DFT results

- Mg4PtZnGe2 [P-6m2]: PET-OMat-S (machine-learned potential) lowest ω_opt(Γ) (< 0 if imaginary) 39.37 cm-1